crystal; functional; remark; result
Fm-3m Co2FeAl(100) on I4/mmm SnF4(001); r2SCAN+rVV10 with HSE06 band edges; this method failed a lab check: a barrier's change between two metals on one substrate; "Schottky barrier to the conduction band -0.0288 eV; Schottky barrier to the valence band 5.57 eV"
Pm-3m HoTl(110) on F-43m InSb(110); r2SCAN+rVV10 with HSE06 band edges; "this method failed a lab check: a barrier's change between two metals on one substrate; 4f levels left out"; "Schottky barrier to the conduction band -0.362 eV; Schottky barrier to the valence band 0.450 eV"
a-Hf₀.₆La₀.₄O₁.₅₄N₀.₁₇ on GaAs; r2SCAN with hybrid band edges; "a learned potential made the glass; this method failed its lab check"; "ΔEc (insulator minus the semiconductor) 1.958 eV; ΔEv (barrier for holes from the semiconductor into the insulator) 1.652 eV"
P6₃/mmc NiSb(101̄0) contact to Cm ScAl₃N₄(010) [wurtzite (11-20)]; r2SCAN+rVV10 with HSE06 band edges; this method failed a lab check: a barrier's change between two metals on one substrate; "Schottky barrier to the conduction band 2.70 eV; Schottky barrier to the valence band 2.34 eV"
Fm3̄m Co₂MnGa(100) contact to F4̄3m GaAs(100), fit 2; r2SCAN+rVV10 with HSE06 band edges; this method failed a lab check: a barrier's change between two metals on one substrate; "Schottky barrier to the conduction band 0.966 eV; Schottky barrier to the valence band 0.340 eV"
Cmc2₁ WP₂(010) contact to F4̄3m InAs(100); r2SCAN+rVV10 with HSE06 band edges; this method failed a lab check: a barrier's change between two metals on one substrate; "Schottky barrier to the conduction band -0.16 eV; Schottky barrier to the valence band 0.45 eV"
P6̄m2 NbN(101̄0) contact to R3̄m CaCN₂(011̄2); r2SCAN+rVV10 with HSE06 band edges; this method failed a lab check: a barrier's change between two metals on one substrate; "Schottky barrier to the conduction band 3.46 eV; Schottky barrier to the valence band 1.39 eV"
Pm3̄m AuZn(110) contact to Fm3̄m BaS(100), fit 2; r2SCAN+rVV10 with HSE06 band edges; this method failed a lab check: a barrier's change between two metals on one substrate; "Schottky barrier to the conduction band 0.828 eV; Schottky barrier to the valence band 2.24 eV"
TaPd3 on Ge(001); r2SCAN with HSE06 band edges; this method failed its lab check; "Schottky barrier to the conduction band 0.55 eV; Schottky barrier to the valence band 0.10 eV"
P6̄m2 WC(112̄0) contact to P6₃/mmc MoSe₂(0001); r2SCAN+rVV10 with HSE06 band edges; this method failed a lab check: a barrier's change between two metals on one substrate; "Schottky barrier to the conduction band 0.43 eV; Schottky barrier to the valence band 0.98 eV"
Im3̄m Fe(110) contact to P3₁21 Te(101̄0), fit 2; r2SCAN+rVV10 with HSE06 band edges; this method failed a lab check: a barrier's change between two metals on one substrate; "Schottky barrier to the conduction band 0.287 eV; Schottky barrier to the valence band 0.124 eV"
CdS(0001)/TiAl interface; r2SCAN with HSE06 band edges; "this method failed a lab check: a barrier's change between two contacts on one III–V crystal; this method failed a lab check: a barrier's change between two nitrides or other such compounds on Si or Ge"; "Schottky barrier to the conduction band -0.341 eV; Schottky barrier to the valence band 2.50 eV"
Mo2B on AlN(000-1); r2SCAN with HSE06 band edges; this method failed its lab check; "Schottky barrier to the conduction band 2.31 eV; Schottky barrier to the valence band 3.30 eV"
ZnO(0001̄)/TiS interface; r2SCAN with HSE06 band edges; this method failed its lab check; "Schottky barrier to the conduction band -0.44 eV; Schottky barrier to the valence band 2.94 eV"
I4/mcm CuAl₂(211) contact to F4̄3m AlSb(100), fit 2; r2SCAN+rVV10 with HSE06 band edges; this method failed a lab check: a barrier's change between two metals on one substrate; "Schottky barrier to the conduction band 0.905 eV; Schottky barrier to the valence band 0.649 eV"
Si(001)/Y₃Si₅ interface, with Ba segregation; r2SCAN with HSE06 band edges; this method failed its lab check; "Schottky barrier to the conduction band 0.45 eV; Schottky barrier to the valence band 0.66 eV"